| crystal | space group | method | result |
|---|---|---|---|
| Ga4TeSeS2 | No. 8 | rVV10 | conventional cell volume 415.6 Å³; number of formula units Z 2 |
| CuAg3P4Se4 | Pm | DFT (PBEsol) | conventional cell volume 255.0 Å³; number of formula units Z 1; volume per atom 21.25 Å³ |
| PtS2 | P-3m1 | PBE+D3(BJ) | conventional cell volume 51.90 Å³; number of formula units Z 1 |
| HfZrTi<sub>2</sub>N<sub>4</sub> | P4/mmm | DFT (PBEsol) | conventional cell volume 84.69 Å³; number of formula units Z 1 |
| C<sub>4</sub>H<sub>3</sub>N<sub>3</sub> | Pc | r2SCAN+D4 | conventional cell volume 208.8 Å³; number of formula units Z 2 |
| Sc<sub>2</sub>AlIn<sub>3</sub>N<sub>6</sub> | P31m | PET-MAD-S 1.6 (machine-learned potential) | conventional cell volume (12 atoms) 170.8 Å³ |
| LaPbSbO6 | P312 | PET-MAD-S 1.6 (machine-learned potential) | conventional cell volume (9 atoms) 134.4 Å³; volume per atom 14.93 Å³ |
| ZnSnGe<sub>2</sub>O<sub>7</sub> | C2 | MACE-MPA-0 (machine-learned potential) | conventional cell volume (Z = 2) 279.1 Å³; volume per atom 12.69 Å³ |
| Ni<sub>7</sub>Pd<sub>2</sub> | P-62m | EAM (force field) | conventional cell volume (Z = 1) 109.8 Å³ |
| rock-salt niobium carbide | - | revPBE | conventional cell volume 90.92 Å³; number of atoms in the cell 8 |
| PdPt8Al2 | C2/m | r2SCAN meta-GGA | conventional cell volume (22 atoms) 328.2 Å³ |
| TiMoN2 | Pmmn | HSE06 hybrid DFT | conventional cell volume 75.68 Å³; number of formula units Z 2 |
| CuMnO2 | C2/m | r2SCAN+U | conventional cell volume 92.72 Å³; number of formula units Z 2; volume per atom 11.59 Å³ |
| HfZr4C4 | C2/m | r2SCAN meta-GGA | conventional cell volume (18 atoms) 259.9 Å³ |
| NiZn<sub>4</sub> | Im-3m | PET-OMat-S (machine-learned potential) | conventional cell volume (10 atoms) 170.2 Å³ |
| Mg<sub>2</sub>CdTi<sub>3</sub>Ru<sub>3</sub>Ir<sub>3</sub> | Imm2 | MACE-MPA-0 (machine-learned potential) | conventional cell volume 363.9 Å³; number of atoms in the cell 24 |
| fcc indium | - | SevenNet-l3i5 (machine-learned potential) | conventional cell volume 110.5 Å³; number of atoms in the cell 4 |
| Mg<sub>6</sub>PdBi<sub>2</sub> | P-62m | r2SCAN meta-GGA | conventional cell volume (9 atoms) 207.3 Å³ |
| BaRh<sub>2</sub>P<sub>2</sub> | I4/mmm | SevenNet-l3i5 (machine-learned potential) | conventional cell volume (10 atoms) 202.4 Å³; volume per atom 20.24 Å³ |
| CaPdBi2O6 | R3 | MACE-MPA-0 (machine-learned potential) | conventional cell volume (hexagonal axes, Z = 3) 437.0 Å³ |
| Cs<sub>2</sub>HgF<sub>5</sub> | P4/mmm | HSE12 | conventional cell volume (8 atoms) 192.8 Å³ |
| chalcopyrite CuBSe2 | I-42d | DFT (PBEsol) | conventional cell volume (Z = 4) 265.7 Å³ |
| KAuS<sub>2</sub> | P4/mbm | DFT (PBEsol) | conventional cell volume (Z = 2) 193.7 Å³; volume per atom 24.22 Å³ |
| hafnium titanate | P-4m2 | PET-OMat-S (machine-learned potential) | conventional cell volume (6 atoms) 64.28 Å³; volume per atom 10.71 Å³ |
| Lu<sub>5</sub>Ga<sub>3</sub> | P6<sub>3</sub>/mcm | r2SCAN meta-GGA | conventional cell volume (Z = 2) 381.3 Å³; volume per atom 23.83 Å³ |
| Zr<sub>3</sub>PS<sub>4</sub> | R-3m | DFT (PBEsol) | conventional cell volume (hexagonal axes) 508.6 Å³; number of atoms in the cell 24 |
| Ga<sub>4</sub>Al<sub>4</sub>Sb<sub>5</sub>As<sub>3</sub> | P3m1 | DFT (PBEsol) | conventional cell volume 424.8 Å³; number of formula units Z 1 |
| Cd<sub>2</sub>GeTe<sub>4</sub> | I-4 | r2SCAN+rVV10 | conventional cell volume 459.3 Å³; number of formula units Z 2 |
| WReTe<sub>4</sub> | P-6m2 | rev-vdW-DF2 | conventional cell volume (Z = 1) 153.7 Å³ |
| Ba<sub>4</sub>BiAsO<sub>8</sub> | Cmmm | BEEF-vdW | conventional cell volume 486.8 Å³; number of formula units Z 2 |
| BaSr<sub>2</sub>PbO | P4/mmm | r2SCAN+rVV10 | conventional cell volume 145.2 Å³; number of formula units Z 1 |
| Pb2TiNbO6 | P4/mmm | SevenNet-0 (machine-learned potential) | conventional cell volume 132.4 Å³; number of formula units Z 1 |